Simulation summary

the sodium gadolinium sulfide NaGd4S5 [No. 166] was studied in DFT-r2SCAN, where its total spin moment equals 0.00 μB/formula unit.